Computed values

As1 Ir1 O1 Y1 (P4/nmm, #129) was studied in r2SCAN, where its conventional cell volume equals 130.7 Å³ and its number of formula units Z equals 2. As1 Ga3 N2 (Cmc21, #36) was studied in r2SCAN, where its conventional cell volume (Z = 4) equals 344.9 Å³ and its volume per atom equals 14.37 Å³.